According to MACE-MPA-0 (machine-learned potential), Ni3InSn3 in Cm, No. 8 has a volume of the conventional unit cell of 256.6 Å³ and a number of atoms in the cell of 14. At the DFT (PBEsol) level, W2OsN in P-6m2, No. 187 shows a volume of the conventional unit cell of 49.68 Å³ and a number of atoms in the cell of 4.